DFT results

Rb₆Cr₂Se₇ [C2, No. 5] was studied in r²SCAN+rVV10, where its volume of the conventional unit cell (30 atoms) equals 1043 Å³ and its volume per atom equals 34.76 Å³.
Ti₂VPd [Ama2, No. 40] was studied in PBEsol, where its volume of the conventional unit cell equals 236.4 Å³ and its number of formula units Z equals 4.
Rh₃Ir [Pm-3m, No. 221] was studied in PET-OMat-S (machine-learned potential), where its volume of the conventional unit cell equals 56.57 Å³ and its number of formula units Z equals 1.
Within LDA, TiSiC₂ [P6₃mc, No. 186] is found to have a volume of the conventional unit cell of 90.30 Å³ and a number of atoms in the cell of 8.
Within PET-MAD-S 1.6 (machine-learned potential), TiGe₂O₆ [C2, No. 5] is found to have a volume of the conventional unit cell of 273.5 Å³ and a number of atoms in the cell of 18.
Within MACE-MPA-0 (machine-learned potential), Pd2NiPtGe4 [Pm] is found to have a volume of the conventional unit cell of 127.0 Å³ and a number of formula units Z of 1.
Within r²SCAN+U, ZnNiGeO₄ [P4₁22, No. 91] is found to have a volume of the conventional unit cell (Z = 4) of 284.2 Å³.
Within r2SCAN, half-Heusler ZrPdSn is found to have a volume of the conventional unit cell (Z = 4) of 256.9 Å³ and a volume per atom of 21.41 Å³.
RuIrNiAl₃ [P3m1, No. 156] was studied in SCAN, where its volume of the conventional unit cell (Z = 1) equals 75.41 Å³ and its volume per atom equals 12.57 Å³.
CsAlO2 [Fd-3m] was studied in PBE, where its volume of the conventional unit cell equals 552.6 Å³ and its number of formula units Z equals 8.
FeCo₄Pd [P3m1, No. 156] was studied in EAM (force field), where its volume of the conventional unit cell (Z = 1) equals 71.53 Å³ and its volume per atom equals 11.92 Å³.
Sr₃CrO₅ [Pmmm, No. 47] was studied in r²SCAN+U, where its volume of the conventional unit cell (9 atoms) equals 125.1 Å³.
MgCdZn3O5 [Imm2] was studied in PBEsol, where its volume of the conventional unit cell equals 252.7 Å³ and its number of formula units Z equals 2.
ScCu₃Al₂ [P6₃/mmc, No. 194] was studied in r2SCAN, where its volume of the conventional unit cell (12 atoms) equals 173.9 Å³ and its volume per atom equals 14.49 Å³.
Within PBEsol, Ta₃NbCN₃ [Cm, No. 8] is found to have a volume of the conventional unit cell of 208.4 Å³ and a number of atoms in the cell of 16.
Within MACE-MPA-0+D3(BJ) (machine-learned potential), Sr₂HfZrO₆ [I4/m, No. 87] is found to have a volume of the conventional unit cell of 278.6 Å³, a number of formula units Z of 2 and a volume per atom of 13.93 Å³.